First-principles data

Calculations on NaV(HPO₄)₂ (space group C2/c, No. 15) with r²SCAN+U yield a spacing between the uppermost valence band and the next one of like spin of 0.00 eV.
With r²SCAN+rVV10, we obtain for BeSc₆Br₁₀ (beryllium scandium bromide) (space group P1̄, No. 2) a spacing between the uppermost valence band and the next one of like spin of 0.01 eV.
With r2SCAN, we obtain for Ba₄Y₂Cu₆O₁₃ (barium yttrium copper oxide) (space group Fmmm, No. 69) a spacing between the uppermost valence band and the next one of like spin of 0.00 eV.
Calculations on Rb2RuCl5F (space group I4mm) with r²SCAN+rVV10 yield a spacing between the uppermost valence band and the next one of like spin of 0.56 eV.